Calculated properties

1. Al8 Pd7 in Pm$\bar{3}$m, He interstitial defect: DFT-r2SCAN (remark: in a cell of 15 atoms) binding energy of a single interstitial He atom -1.40 eV, relaxation volume Ω$_{rel}$ of an interstitial helium atom 4.1 Å3
2. Au1 Ge5 Pt5 Sn1 Ti5 Y1 in Pmm2, He interstitial defect: DFT-r2SCAN binding energy of a single interstitial He atom -1.01 eV, relaxation volume Ω$_{rel}$ of an interstitial helium atom 2.9 Å3, change in the cell's net magnetic moment due to a single helium interstitial 0.00 Bohr magnetons